{"formula": "Zn0.1875Cd0.125Mg0.6875S0.75Se0.25/In0.0625Al0.4375Ga0.5As on Ge(110)", "xc": "HSE06 with spin–orbit coupling", "hole barrier from the first layer into the second [eV]": -1.75, "theoretical first layer's gap [eV]": 3.47, "theoretical second layer's gap [eV]": 1.85}
{"formula": "AlP0.1875As0.8125/Al0.5625In0.4375P heterostructure, (001) orientation, at the in-plane lattice constant of AlAs", "xc": "HSE06 with spin–orbit coupling", "hole barrier from the first layer into the second [eV]": 0.198, "theoretical first layer's gap [eV]": 1.939, "theoretical second layer's gap [eV]": 2.153}
{"formula": "Y0.5Bi0.5ScO3/Sr0.5Pb0.5Hf0.5Ti0.5O3 on SrTiO3(001)", "xc": "a dielectric-dependent hybrid with spin–orbit coupling", "hole barrier from the first layer into the second [eV]": 0.270, "theoretical first layer's gap [eV]": 4.16, "theoretical second layer's gap [eV]": 3.35}